{"formula": "C16H32CoN6O14", "sg": "P-1", "xc": "r2SCAN+rVV10", "electron mass (at 6° from [011]) [m_e]": 44}